Computed values

Crystal, Method, Remark, Result, measured
I4/mcm W2B(001) on P4/nmm WO3(001), r2SCAN+rVV10 with HSE06 band edges, this method failed a lab check: a barrier's change between two metals on one substrate, ΦBn -1.10 eV; ΦBp 2.76 eV, -
Rh (111)/baddeleyite-structured ZrO2 (111) stack, r2SCAN+rVV10 with HSE06 band edges, -, ΦBn 1.91 eV, -
TaRu (101) contact to PtO2 (100), r2SCAN+rVV10 with HSE06 band edges, this method failed a lab check: a barrier's change between two metals on one substrate, ΦBn 0.886 eV; ΦBp 1.23 eV, -
interface between Ta and ZnS (110), r2SCAN with HSE06 band edges, this method failed a lab check: a barrier's change between two contacts on one III–V crystal; this method failed a lab check: a barrier's change between two nitrides or other such compounds on Si or Ge, ΦBn 0.814 eV; ΦBp 2.54 eV, "Ta on ZnS: Schottky barrier for electrons 1.1 eV (300 K, n-type, highest reported value)"
interface between LaPd3 and AlP (001), r2SCAN with HSE06 band edges, this method failed its lab check, ΦBn 0.70 eV; ΦBp 1.56 eV, -
a-Nb0.7La0.3O2.2/4H-SiC gate stack, r2SCAN with hybrid band edges, a learned potential made the glass; this method failed a lab check: barrier for electrons, CBO (barrier for electrons) -0.07 eV, -
1L-SnO/TaN (100), r2SCAN+rVV10 with HSE06 band edges, "the sheet didn't stay whole; this method failed a lab check: a barrier's change between two contacts, against spectra", ΦBn 1.806 eV; ΦBp 2.182 eV, -
interface between NbRh and Ge (111), r2SCAN with HSE06 band edges, this method failed its lab check, ΦBn 0.45 eV; ΦBp 0.20 eV, -
P63/mmc Pm(0001) on P31c Si3N4(10-10), r2SCAN+rVV10 with HSE06 band edges, this method failed a lab check: a barrier's change between two metals on one substrate; 4f levels left out, ΦBn 3.28 eV; ΦBp 2.86 eV, -
interface between Nb3Sn and CdZnTe2 (001), r2SCAN with HSE06 band edges, this method failed its lab check, ΦBn 0.66 eV; ΦBp 0.82 eV, -
a-Al0.9Mg0.1O1.45/GaN gate stack, r2SCAN with hybrid band edges, a learned potential made the glass; this method failed a lab check: barrier for electrons, CBO (barrier for electrons) 2.35 eV, -
LaPd3 on InP(001), r2SCAN with HSE06 band edges, this method failed its lab check, ΦBn 0.24 eV; ΦBp 1.10 eV, -
monolayer PtSe2 on NbSe2, r2SCAN+rVV10 with HSE06 band edges, "this method failed a lab check: a barrier's change between two contacts, against spectra", ΦBn 1.31 eV; ΦBp 0.434 eV, -
Ti on CdSe(0001), r2SCAN with HSE06 band edges, this method failed a lab check: a barrier's change between two contacts on one III–V crystal; this method failed a lab check: a barrier's change between two nitrides or other such compounds on Si or Ge, ΦBn -0.52 eV; ΦBp 1.93 eV, -
interface between PdGa and 3C-SiC (001), r2SCAN with HSE06 band edges, this method failed its lab check, ΦBn 0.57 eV; ΦBp 1.65 eV, -
interface between ZrZn and AlGaN2 (10-10), r2SCAN with HSE06 band edges, this method failed its lab check, ΦBn 0.96 eV; ΦBp 3.22 eV, -